DFT results

P2 Se3 [P21/c]; r2SCAN+rVV10; cell volume V 505.4 Å³; number of atoms in the cell 20
Pd2CoNiSb8 [P-1]; GGA-PBEsol; cell volume V (12 atoms) 253.4 Å³; volume per atom 21.11 Å³